DFT results

Within r2SCAN, YNiP2 (I-4m2) is found to have an unscreened Drude plasma frequency ħω_p of 4.48 eV, a minimum principal-axis bare plasma energy ħω_p,min of 4.43 eV, a lowest plasmon energy of 18.14 eV, a solar absorptivity of the opaque material of 51 %, a daylight transmittance of a 10 nm film of 29 % and a spectral width of the hyperbolic regime of 0.00 eV.
Within r2SCAN+rVV10, rhombohedral Ba-Sr-Rh-Cu compound BaSrRhCu (R3m, rhombohedral) is found to have an absolute value of the nuclear quadrupole coupling constant of copper of 22.6 MHz and a Cu NQR frequency ν_NQR (highest line) of 11.3 MHz.